According to DFT (r2SCAN), Pd7BiAs2 in I4/mmm has a distance between the nearest palladium and arsenic atoms of 2.48 angstrom and a distance between the nearest palladium and bismuth atoms of 2.91 angstrom. At the DFT (r2SCAN) level, Th3Si2 in P4/mbm, tetragonal shows a bare conduction-electron plasma energy Ep of 3.27 eV, an unscreened plasma energy (minimum over polarisation directions) of 2.73 eV, a lowest plasmon energy of 14.70 eV, a localized surface plasmon resonance quality factor −ε1/ε2 at 633 nm of 0.33, an opaque-surface solar absorptance α_sol of 36 % and a visible light transmittance of a 10 nm film of 19 %. According to QSGW with the vertex, Ba3AlN3 in P6_3/m, hexagonal has a fundamental gap from vertex-corrected quasiparticle self-consistent GW of 1.71 eV and a smallest direct gap in vertex-corrected quasiparticle self-consistent GW of 1.86 eV. According to hybrid DFT (HSE06), Rb2Al2O(AsO4)2 in P-1, triclinic has a calculated VBM–CBM gap of 5.81 eV.